Simulation summary

Q: What does r²SCAN give for Nb4W (I4/m)?
A: The lowest optical phonon at the zone centre (negative if imaginary) is 145.3 cm⁻¹.

Q: What does HSE give for orthorhombic ZrRhPtAu (Pmmm)?
A: The lowest optical phonon at the zone centre (negative if imaginary) is 101.1 cm⁻¹.